DFT results

Formula & Symmetry & System & Theory & Remark & Result \\
\hline
ordered CeBr$_{0.5}$Cl$_{2.5}$ & Pm & - & HSE06 hybrid DFT & - & calculated minimum direct band gap 4.64 eV \\
SnHgSe$_2$ & R3m & - & SevenNet-0+D3(BJ) (machine-learned potential) & - & atomic volume 29.4 Å³ per atom \\
MgFeF6 & R-3 & +0.8% biaxial strain in the (0001) plane & DFT (PBEsol) & doubtful: two programs disagree under PBEsol & net magnetization 0.50 Bohr magnetons per atom \\
Sc3Rh4P4 & Immm & - & r2SCAN meta-GGA & - & imaginary part of the interband dielectric function at 3 eV 16; imaginary part of the interband dielectric function at 5 eV 8.7 \\
Ba3O2S & P-3m1 & (10-11) surface, ending in half a plane of Ba over O, Ba and S & r2SCAN meta-GGA & - & specific surface energy 0.44 J m⁻² \\
ScNi$_2$(110)/HfTe$_5$(010) stack & - & - & r2SCAN+rVV10 & - & work per unit area to separate the interface into two free surfaces 1.66 J m⁻²; smallest cross-interface atomic separation 2.39 Å; ΔΦ (ScNi$_2$ relative to HfTe$_5$) -0.275 eV \\
Ag2TiTe3O12 & C2/m & - & r2SCAN meta-GGA & - & Fröhlich α (electrons) 1.98; electron polaron binding energy E$_p$ 125 meV; electron polaron effective mass 0.70 m₀; hole Fröhlich coupling constant 4.37; hole polaron stabilization energy 284 meV; average longitudinal optical (LO) phonon energy 62 meV \\
ThGaAl & P-6m2 & - & r2SCAN meta-GGA & - & position of the reflectivity dip 480 nm; reflectivity at the dip wavelength 51 % \\
Na$_2$Pd$_3$ & C2/m & - & r2SCAN meta-GGA & - & atomic volume 20.2 Å³ per atom \\
Hf$_4$AgIn$_5$ & P4/mmm & - & r2SCAN meta-GGA & - & number of 5p electrons per indium atom in filled states 2.3; band center ε_5p − E$_F$ of occupied In states -3.35 eV \\
ordered CaFeAs$_{1.5}$P$_{0.5}$ & Pm & - & r2SCAN meta-GGA & - & ρ$_{calc}$ 4.76 g/cc; signed distance to the hull of all other phases (positive above) 28 meV/atom; E$_{coh}$ 3.96 eV per atom; electronic density of states at the Fermi level N(E$_F$) 0.03 per eV per atom \\
δ-tantalum mononitride & - & - & r2SCAN, harmonic & - & lowest optical phonon frequency ω$_{opt}$(Γ) in r2SCAN (< 0 if imaginary) 395 cm-1; highest Γ-point phonon frequency without LO-TO splitting (r2SCAN) 395 cm-1; min. cell-doubling phonon freq. (r2SCAN, imaginary as negative) -313 cm-1; r²SCAN minimum phonon frequency (negative if imaginary, otherwise set to 0) -313 cm-1; highest frequency in the r²SCAN phonon dispersion 597 cm-1 \\